First-principles data

- rock salt magnesium selenide: PBEsol energy relative to the zinc blende structure -50.59 meV/atom